| crystal | symmetry | method | result |
|---|---|---|---|
| HfSnO$_{4}$ | Cmmm | LDA | unit cell volume 144.6 Å³; number of atoms in the cell 12; volume per atom 12.05 Å³ |
| Ni$_{6}$CSi$_{2}$ | P$\bar{6}$2m | PET-OMat-S (machine-learned potential) | cell volume V 91.37 Å³; number of atoms in the cell 9; volume per atom 10.15 Å³ |